With DFT (r2SCAN), we obtain for IrPd2Bi4 (C2/m) an interband imaginary permittivity ε″ at 0.5 eV of 66, an interband imaginary permittivity ε″ at 0.75 eV of 73, an interband imaginary permittivity ε″ at 1 eV of 52, an interband imaginary permittivity ε″ at 1.25 eV of 39, an interband imaginary permittivity ε″ at 1.5 eV of 29 and an interband imaginary permittivity ε″ at 2 eV of 22.
With HSE06 with spin–orbit coupling, we obtain for electron transport in magnesium niobate (C2/m) an absolute Seebeck coefficient S(T = 300 K) at doping level N = 1e+18 cm⁻³ of -738 μV K⁻¹, an absolute Seebeck coefficient S(T = 300 K) at doping level N = 1e+19 cm⁻³ of -540 μV K⁻¹, an absolute Seebeck coefficient S(T = 300 K) at doping level N = 1e+20 cm⁻³ of -344 μV K⁻¹ and an absolute Seebeck coefficient S(T = 300 K) at doping level N = 1e+21 cm⁻³ of -160 μV K⁻¹.
Calculations on promethium substituting for lithium (Pm(Li)) in LiTiF5 (C2/c) with r2SCAN with HSE06 band edges (remark: further charges may be stable; 4f levels left out) yield a charge-state transition level (+/2+) referenced to the VBM of 5.11 eV and a charge-state transition level (+/2+) under the CBM of 1.27 eV.
With DFT (r2SCAN), we obtain for BaPb(SO4)2 (Pmc21) an energy above the ground-state hull of 5 meV atom⁻¹, an E_coh of 4.81 eV atom⁻¹, a mass per unit volume of 5.37 g/cm^3 and a formation energy E_f calculated with spin–orbit coupling (SOC) of -1.982 eV atom⁻¹.
Calculations on CoTi2O2(PO4)2 (P21/c) with r2SCAN+U yield a net spin moment of 0.2 μB/atom.
With r2SCAN with spin–orbit coupling, we obtain for LaAuSb2 (P4/nmm) (remark: The undoped crystal's own electrons and holes change the coefficient by 10 μV/K or more up to 10²¹ per cm³ at 300 K, up to 10²¹ at 600 K and up to 10²¹ at 900 K, and the second set's often at heavier doping and lower temperature too. Those values, of which some even have their sign reversed, hang on the overlap, and on giving electrons and holes the same relaxation time. r2SCAN can close a real gap. HSE06 gives these bands no gap) an intrinsic conductivity per unit relaxation time (σ/τ) at T = 300 K of 370 ×10¹⁸ per Ω m s, an intrinsic conductivity per unit relaxation time (σ/τ) at T = 600 K of 360 ×10¹⁸ per Ω m s and an intrinsic conductivity per unit relaxation time (σ/τ) at T = 900 K of 350 ×10¹⁸ per Ω m s.
Calculations on YPtAu2 (I-4m2) with DFT (r2SCAN) yield a real part of the dielectric function at 633 nm of 0.82 and an absorptive part ε2 of the complex permittivity for 633 nm light of 26.
With DFT (r2SCAN), we obtain for ZrRhAu2 (P4/nmm) a stiffness coefficient c11 of 219 GPa, a stiffness coefficient c12 of 138 GPa, a stiffness coefficient c13 of 151 GPa, a stiffness coefficient c33 of 218 GPa, a stiffness coefficient c44 of 75.4 GPa and a stiffness coefficient c66 of 62.1 GPa.
Calculations on CdZr3O (Cmcm) with MACE-MPA-0 (machine-learned potential) yield a bulk modulus B of 125 GPa.
Calculations on BaSrRuO4 (I4mm) with DFT (r2SCAN) yield an optical reflectivity R at 450 nm of 18 %, an optical reflectivity R at 550 nm of 20 %, an optical reflectivity R at 633 nm of 16 % and an optical reflectivity R at 650 nm of 16 %.
With r2SCAN with HSE06 band edges, we obtain for an yttrium-site vacancy (V(Y)) in Y4GeO8 (Pnma) (site 4c at 0.22 0.25 0.03, in the growth that favours it most) a formation energy at the VBM for charge state +1 of 5.28 eV, a formation energy at the VBM for charge state 0 of 5.88 eV, a formation energy at the VBM for charge state -2 of 8.15 eV and a formation energy at the VBM for charge state -3 of 9.97 eV.
Calculations on YSc2N3 (P-3m1) with DFT (r2SCAN) yield an energy above the ground-state hull of 54 meV atom⁻¹, an E_coh of 6.48 eV atom⁻¹ and a mass per unit volume of 4.91 g/cm^3.
With DFT (r2SCAN), we obtain for Pd4PtAgAu2 (P4/mmm) a minimum Pd–Au interatomic distance of 2.79 Å, a minimum Pd–Pt interatomic distance of 2.79 Å and a minimum Ag–Au interatomic distance of 2.83 Å.
Calculations on Zr4PN2S (P-6m2) with DFT (r2SCAN) yield an interband imaginary permittivity ε″ at 0.5 eV of 23, an interband imaginary permittivity ε″ at 0.75 eV of 18, an interband imaginary permittivity ε″ at 1 eV of 21, an interband imaginary permittivity ε″ at 1.25 eV of 24, an interband imaginary permittivity ε″ at 1.5 eV of 28 and an interband imaginary permittivity ε″ at 2 eV of 18.
With DFT (r2SCAN), we obtain for Ba2Au4Ga3Al (P-4m2) a real part of the dielectric function at 633 nm of -11 and an absorptive part ε2 of the complex permittivity for 633 nm light of 23.
With r2SCAN+rVV10, we obtain for C15H13FN2O (C2) an energy above the ground-state hull of 225 meV atom⁻¹, an E_coh of 5.12 eV atom⁻¹ and a mass per unit volume of 1.41 g/cm^3.
With r2SCAN+rVV10, we obtain for ScPt(110)/GaP(110) a minimum interfacial distance of 2.46 Å and an interfacial dipole energy of -0.89 eV.
With HSE06 with spin–orbit coupling, we obtain for electron transport in thallium gallium diselenide (I4/mcm) a maximum PF/τ at 300 K of 2.8 ×10¹⁰ W/(m K² s), a maximum PF/τ at 600 K of 10 ×10¹⁰ W/(m K² s) and a maximum PF/τ at 900 K of 20 ×10¹⁰ W/(m K² s).
With hybrid DFT (HSE06), we obtain for the molybdenum-zinc pair (Mo(In)–Zn(In)) in bixbyite indium(III) oxide (Ia-3) (remark: shallow levels aren't counted) an upper limit of the stable charge-state range of 2 e and a lowest stable charge state of 1 e.
Calculations on La6Bi3PTe2 (C2/m) with MS-PBEl yield a density of states within about 0.4 eV of the Fermi energy of 0.365 states/eV per atom.
Calculations on Zr3S4Te2 (P-3m1) (-1% biaxial strain in the (0001) plane) with DFT-LDA yield a density of states within about 0.2 eV of the Fermi energy of 0.286 states/eV per atom, a strain energy of 1.661 meV atom⁻¹ and an average in-plane stress (tensile positive) of -1.154 GPa.
Calculations on NaCeTi2O6 (Pmn21) with r2SCAN+U yield a zz component of the Na electric-field-gradient tensor in its principal axis system of -0.61 ×10²¹ V/m², an asymmetry parameter of the electric field gradient at Na of 0.51, a magnitude of the Na quadrupole coupling constant of 1.53 MHz, a highest nuclear quadrupole resonance frequency of sodium of 0.800 MHz, a zz component of the Ti electric-field-gradient tensor in its principal axis system of -0.41 ×10²¹ V/m² and an asymmetry parameter of the electric field gradient at Ti of 0.72.
With DFT-LDA, we obtain for manganese metagermanate (R32) (remark: not the ground state) a net spin moment of 1.0 μB/atom.
With MGGAC, we obtain for Al4CO4 (Cmc21) a median optical transition energy of 10.38 eV.